Calculated properties

barium zirconium niobium oxide (Ba₂ZrNb₄O₉) in P4/mmm, tetragonal | r2SCAN meta-GGA | cell volume per atom 13.7 Å^3/atom